DFT results

compound; space group; method; calculated electronic band gap [eV]
orthorhombic SnGe₂; #58; HSE12s; 0.00
NaP5; Pnma; HSE06; 2.06